formula & space group & system & functional & remark & result \\
\hline
HfZr2N4 & Cmcm & holes & r2SCAN + spin-orbit coupling & The undoped crystal's own electrons and holes change the coefficient by 10 μV/K or more up to 10¹⁸ per cm³ at 300 K, up to 10¹⁹ at 600 K and up to 10²⁰ at 900 K, and the second set's often at heavier doping and lower temperature too. Those values, of which some even have their sign reversed, hang on the gap, and on giving electrons and holes the same relaxation time. r2SCAN usually makes a gap too narrow. HSE06 gives these bands a gap of 0.71 eV & Seebeck coefficient α for a doping density of 1e+18/cm³ at 300 K 478 μV/K; Seebeck coefficient α for a doping density of 1e+19/cm³ at 300 K 327 μV/K; Seebeck coefficient α for a doping density of 1e+20/cm³ at 300 K 157 μV/K; Seebeck coefficient α for a doping density of 1e+21/cm³ at 300 K 44 μV/K \\
Zn$_{2}$OSe & I$\bar{4}$2d, #122 & holes & r2SCAN + spin-orbit coupling & The undoped crystal's own electrons and holes change the coefficient by 10 μV/K or more up to 10¹⁸ per cm³ at 900 K, and the second set's often at heavier doping and lower temperature too. Those values hang on the gap, and on giving electrons and holes the same relaxation time. r2SCAN usually makes a gap too narrow. HSE06 gives these bands a gap of 1.80 eV & Seebeck coefficient α for a doping density of 1e+18/cm³ at 300 K 649 μV/K; Seebeck coefficient α for a doping density of 1e+19/cm³ at 300 K 452 μV/K; Seebeck coefficient α for a doping density of 1e+20/cm³ at 300 K 260 μV/K; Seebeck coefficient α for a doping density of 1e+21/cm³ at 300 K 102 μV/K \\
AlSbO4 & Cmmm & electrons & HSE06 + spin-orbit coupling & - & Seebeck coefficient α for a doping density of 1e+18/cm³ at 300 K -347 μV/K; Seebeck coefficient α for a doping density of 1e+19/cm³ at 300 K -163 μV/K; Seebeck coefficient α for a doping density of 1e+20/cm³ at 300 K -46 μV/K \\
HgAsP & P3m1 & holes & r2SCAN + spin-orbit coupling & The undoped crystal's own electrons and holes change the coefficient by 10 μV/K or more up to 10¹⁹ per cm³ at 600 K and up to 10¹⁹ at 900 K, and the second set's often at heavier doping and lower temperature too. Those values, of which some even have their sign reversed, hang on the gap, and on giving electrons and holes the same relaxation time. r2SCAN usually makes a gap too narrow. HSE06 gives these bands a gap of 0.61 eV & Seebeck coefficient α for a doping density of 1e+18/cm³ at 300 K 545 μV/K; Seebeck coefficient α for a doping density of 1e+19/cm³ at 300 K 347 μV/K; Seebeck coefficient α for a doping density of 1e+20/cm³ at 300 K 153 μV/K; Seebeck coefficient α for a doping density of 1e+21/cm³ at 300 K 35 μV/K \\
Ca3Zr2O7 & Cmcm & electrons & HSE06 + spin-orbit coupling & - & Seebeck coefficient α for a doping density of 1e+18/cm³ at 300 K -486 μV/K; Seebeck coefficient α for a doping density of 1e+19/cm³ at 300 K -291 μV/K; Seebeck coefficient α for a doping density of 1e+20/cm³ at 300 K -116 μV/K; Seebeck coefficient α for a doping density of 1e+21/cm³ at 300 K -30 μV/K \\
Ba2Nb2O7 & C2/m & electrons & r2SCAN + spin-orbit coupling & - & Seebeck coefficient α for a doping density of 1e+18/cm³ at 300 K -509 μV/K; Seebeck coefficient α for a doping density of 1e+19/cm³ at 300 K -321 μV/K; Seebeck coefficient α for a doping density of 1e+20/cm³ at 300 K -179 μV/K; Seebeck coefficient α for a doping density of 1e+21/cm³ at 300 K -60 μV/K \\
Ge$_{2}$As$_{2}$Te$_{5}$ & P$\bar{3}$m1, #164 & electrons & r2SCAN + spin-orbit coupling & The undoped crystal's own electrons and holes change the coefficient by 10 μV/K or more up to 10¹⁸ per cm³ at 300 K, up to 10¹⁹ at 600 K and up to 10²⁰ at 900 K, and the second set's often at heavier doping and lower temperature too. Those values, of which some even have their sign reversed, hang on the gap, and on giving electrons and holes the same relaxation time. r2SCAN usually makes a gap too narrow. HSE06 gives these bands a gap of 0.37 eV & Seebeck coefficient α for a doping density of 1e+18/cm³ at 300 K -330 μV/K; Seebeck coefficient α for a doping density of 1e+19/cm³ at 300 K -248 μV/K; Seebeck coefficient α for a doping density of 1e+20/cm³ at 300 K -106 μV/K; Seebeck coefficient α for a doping density of 1e+21/cm³ at 300 K -59 μV/K \\
SrLa2O4 & Fd-3m & holes & r2SCAN + spin-orbit coupling & The holes are so heavy that they may hop rather than move in bands, which the calculation assumes & Seebeck coefficient α for a doping density of 1e+18/cm³ at 300 K 790 μV/K; Seebeck coefficient α for a doping density of 1e+19/cm³ at 300 K 592 μV/K; Seebeck coefficient α for a doping density of 1e+20/cm³ at 300 K 395 μV/K; Seebeck coefficient α for a doping density of 1e+21/cm³ at 300 K 204 μV/K \\
AgSbF6 & Ia-3 & holes & HSE06 + spin-orbit coupling & The holes are so heavy that they may hop rather than move in bands, which the calculation assumes & Seebeck coefficient α for a doping density of 1e+18/cm³ at 300 K 766 μV/K; Seebeck coefficient α for a doping density of 1e+19/cm³ at 300 K 568 μV/K; Seebeck coefficient α for a doping density of 1e+20/cm³ at 300 K 371 μV/K; Seebeck coefficient α for a doping density of 1e+21/cm³ at 300 K 181 μV/K \\
ZnCl$_{2}$ & I$\bar{4}$2d, #122 & electrons & r2SCAN + spin-orbit coupling & - & Seebeck coefficient α for a doping density of 1e+18/cm³ at 300 K -388 μV/K; Seebeck coefficient α for a doping density of 1e+19/cm³ at 300 K -199 μV/K; Seebeck coefficient α for a doping density of 1e+20/cm³ at 300 K -62 μV/K \\
GaGeAsSe & P3m1, #156 & electrons & r2SCAN + spin-orbit coupling & The undoped crystal's own electrons and holes change the coefficient by 10 μV/K or more up to 10¹⁸ per cm³ at 900 K, and the second set's often at heavier doping and lower temperature too. Those values hang on the gap, and on giving electrons and holes the same relaxation time. r2SCAN usually makes a gap too narrow. HSE06 gives these bands a gap of 1.10 eV & Seebeck coefficient α for a doping density of 1e+18/cm³ at 300 K -472 μV/K; Seebeck coefficient α for a doping density of 1e+19/cm³ at 300 K -279 μV/K; Seebeck coefficient α for a doping density of 1e+20/cm³ at 300 K -124 μV/K; Seebeck coefficient α for a doping density of 1e+21/cm³ at 300 K -47 μV/K \\
Ca3GaAs3 & Pnma & electrons & r2SCAN + spin-orbit coupling & The undoped crystal's own electrons and holes change the coefficient by 10 μV/K or more up to 10¹⁸ per cm³ at 900 K, and the second set's often at heavier doping and lower temperature too. Those values hang on the gap, and on giving electrons and holes the same relaxation time. r2SCAN usually makes a gap too narrow. HSE06 gives these bands a gap of 0.95 eV & Seebeck coefficient α for a doping density of 1e+18/cm³ at 300 K -474 μV/K; Seebeck coefficient α for a doping density of 1e+19/cm³ at 300 K -279 μV/K; Seebeck coefficient α for a doping density of 1e+20/cm³ at 300 K -103 μV/K; Seebeck coefficient α for a doping density of 1e+21/cm³ at 300 K -18 μV/K \\
SrPtGe & P2$_{1}$3, #198 & holes & r2SCAN + spin-orbit coupling & The undoped crystal's own electrons and holes change the coefficient by 10 μV/K or more up to 10²¹ per cm³ at 300 K, up to 10²¹ at 600 K and up to 10²¹ at 900 K, and the second set's often at heavier doping and lower temperature too. Those values hang on the overlap, and on giving electrons and holes the same relaxation time. HSE06 gives these bands no gap & Seebeck coefficient α for a doping density of 1e+18/cm³ at 300 K 7 μV/K; Seebeck coefficient α for a doping density of 1e+19/cm³ at 300 K 7 μV/K; Seebeck coefficient α for a doping density of 1e+20/cm³ at 300 K 7 μV/K; Seebeck coefficient α for a doping density of 1e+21/cm³ at 300 K 7 μV/K \\
C₂H₄AgN₅O₅ & No. 9 & conduction-band electrons & HSE06 + spin-orbit coupling & The electrons are so heavy that they may hop rather than move in bands, which the calculation assumes & Seebeck coefficient α for a doping density of 1e+18/cm³ at 300 K -769 μV/K; Seebeck coefficient α for a doping density of 1e+19/cm³ at 300 K -570 μV/K; Seebeck coefficient α for a doping density of 1e+20/cm³ at 300 K -372 μV/K; Seebeck coefficient α for a doping density of 1e+21/cm³ at 300 K -172 μV/K \\
LaHO & P4/nmm, #129 & holes & r2SCAN + spin-orbit coupling & - & Seebeck coefficient α for a doping density of 1e+18/cm³ at 300 K 492 μV/K; Seebeck coefficient α for a doping density of 1e+19/cm³ at 300 K 297 μV/K; Seebeck coefficient α for a doping density of 1e+20/cm³ at 300 K 124 μV/K \\
BaAuP & P6$_{3}$/mmc, #194 & holes & r2SCAN + spin-orbit coupling & The undoped crystal's own electrons and holes change the coefficient by 10 μV/K or more up to 10²⁰ per cm³ at 300 K, up to 10²⁰ at 600 K and up to 10²⁰ at 900 K, and the second set's often at heavier doping and lower temperature too. Those values, of which some even have their sign reversed, hang on the overlap, and on giving electrons and holes the same relaxation time. r2SCAN can close a real gap & Seebeck coefficient α for a doping density of 1e+18/cm³ at 300 K -28 μV/K; Seebeck coefficient α for a doping density of 1e+19/cm³ at 300 K -26 μV/K; Seebeck coefficient α for a doping density of 1e+20/cm³ at 300 K -13 μV/K; Seebeck coefficient α for a doping density of 1e+21/cm³ at 300 K 24 μV/K \\
BaTeS$_{2}$ & Imm2, #44 & holes & r2SCAN + spin-orbit coupling & The undoped crystal's own electrons and holes change the coefficient by 10 μV/K or more up to 10¹⁸ per cm³ at 900 K, and the second set's often at heavier doping and lower temperature too. Those values hang on the gap, and on giving electrons and holes the same relaxation time. r2SCAN usually makes a gap too narrow. HSE06 gives these bands a gap of 1.64 eV & Seebeck coefficient α for a doping density of 1e+18/cm³ at 300 K 453 μV/K; Seebeck coefficient α for a doping density of 1e+19/cm³ at 300 K 259 μV/K; Seebeck coefficient α for a doping density of 1e+20/cm³ at 300 K 102 μV/K; Seebeck coefficient α for a doping density of 1e+21/cm³ at 300 K 37 μV/K \\
AgCu$_{2}$TaS$_{4}$ & P$\bar{4}$2m, #111 & electrons & r2SCAN + spin-orbit coupling & - & Seebeck coefficient α for a doping density of 1e+18/cm³ at 300 K -541 μV/K; Seebeck coefficient α for a doping density of 1e+19/cm³ at 300 K -344 μV/K; Seebeck coefficient α for a doping density of 1e+20/cm³ at 300 K -168 μV/K; Seebeck coefficient α for a doping density of 1e+21/cm³ at 300 K -86 μV/K \\
berndtite (SnS$_{2}$) & P$\bar{3}$m1, #164 & electrons & HSE06 + spin-orbit coupling & - & Seebeck coefficient α for a doping density of 1e+18/cm³ at 300 K -566 μV/K; Seebeck coefficient α for a doping density of 1e+19/cm³ at 300 K -369 μV/K; Seebeck coefficient α for a doping density of 1e+20/cm³ at 300 K -183 μV/K; Seebeck coefficient α for a doping density of 1e+21/cm³ at 300 K -51 μV/K \\
Cu$_{2}$ZnSiSe$_{3}$S & Cm, #8 & holes & r2SCAN + spin-orbit coupling & The undoped crystal's own electrons and holes change the coefficient by 10 μV/K or more up to 10¹⁸ per cm³ at 900 K, and the second set's often at heavier doping and lower temperature too. Those values hang on the gap, and on giving electrons and holes the same relaxation time. r2SCAN usually makes a gap too narrow. HSE06 gives these bands a gap of 1.75 eV & Seebeck coefficient α for a doping density of 1e+18/cm³ at 300 K 529 μV/K; Seebeck coefficient α for a doping density of 1e+19/cm³ at 300 K 336 μV/K; Seebeck coefficient α for a doping density of 1e+20/cm³ at 300 K 169 μV/K; Seebeck coefficient α for a doping density of 1e+21/cm³ at 300 K 82 μV/K \\
Ba$_{4}$Ti$_{3}$O$_{10}$ & Fmm2, #42 & electrons & r2SCAN + spin-orbit coupling & - & Seebeck coefficient α for a doping density of 1e+18/cm³ at 300 K -600 μV/K; Seebeck coefficient α for a doping density of 1e+19/cm³ at 300 K -402 μV/K; Seebeck coefficient α for a doping density of 1e+20/cm³ at 300 K -203 μV/K; Seebeck coefficient α for a doping density of 1e+21/cm³ at 300 K -41 μV/K \\
LiInP$_{2}$O$_{7}$ & P2$_{1}$, #4 & electrons & HSE06 + spin-orbit coupling & - & Seebeck coefficient α for a doping density of 1e+18/cm³ at 300 K -413 μV/K; Seebeck coefficient α for a doping density of 1e+19/cm³ at 300 K -222 μV/K; Seebeck coefficient α for a doping density of 1e+20/cm³ at 300 K -74 μV/K \\
BiCuW$_{2}$O$_{8}$ & P$\bar{1}$, #2 & holes & HSE06 + spin-orbit coupling & - & Seebeck coefficient α for a doping density of 1e+18/cm³ at 300 K 697 μV/K; Seebeck coefficient α for a doping density of 1e+19/cm³ at 300 K 498 μV/K; Seebeck coefficient α for a doping density of 1e+20/cm³ at 300 K 301 μV/K; Seebeck coefficient α for a doping density of 1e+21/cm³ at 300 K 112 μV/K \\
Ba$_{3}$Sn$_{2}$O$_{7}$ & I4/mmm, #139 & holes & r2SCAN + spin-orbit coupling & - & Seebeck coefficient α for a doping density of 1e+18/cm³ at 300 K 756 μV/K; Seebeck coefficient α for a doping density of 1e+19/cm³ at 300 K 558 μV/K; Seebeck coefficient α for a doping density of 1e+20/cm³ at 300 K 360 μV/K; Seebeck coefficient α for a doping density of 1e+21/cm³ at 300 K 167 μV/K \\